formula  symmetry  method  result
tetragonal Cd2Rb2F4BrCl  No. 107  WC  volume of the conventional unit cell 467.2 Å³; number of atoms in the cell 20
cubic CaMgRb2F6  No. 225  GGA-PBEsol  volume of the conventional unit cell 607.6 Å³; number of formula units Z 4; volume per atom 15.19 Å³
orthorhombic CrCuNa2F7  No. 62  r²SCAN+U  volume of the conventional unit cell 546.5 Å³; number of atoms in the cell 44
tetragonal SnC9Si2  No. 115  r²SCAN  volume of the conventional unit cell 104.0 Å³; number of formula units Z 1
tetragonal VZr2Si2  No. 127  r²SCAN  volume of the conventional unit cell 171.1 Å³; number of formula units Z 2; volume per atom 17.11 Å³
cubic ordered K0.5Rb0.5Au  No. 225  MACE-MPA-0 (machine-learned potential)  volume of the conventional unit cell (16 atoms) 553.0 Å³
Ga4BSb5  I-4  r²SCAN  volume of the conventional unit cell 526.1 Å³; number of atoms in the cell 20; volume per atom 26.30 Å³
rhombohedral GaSiP  No. 160  HSEsol  volume of the conventional unit cell (hexagonal axes) 358.0 Å³; number of atoms in the cell 18; volume per atom 19.89 Å³
orthorhombic Ti3HfSi8  No. 21  GGA-PBE  volume of the conventional unit cell 353.3 Å³; number of formula units Z 2
NaTl-type lithium aluminide  -  GGA-PBEsol  volume of the conventional unit cell 252.4 Å³; number of formula units Z 8
AgCu2Zn3  P4/mmm  GGA-PBEsol  volume of the conventional unit cell 79.59 Å³; number of formula units Z 1
δ-Al3Ni2  P-3m1  GGA-PBEsol  volume of the conventional unit cell (Z = 1) 67.45 Å³; volume per atom 13.49 Å³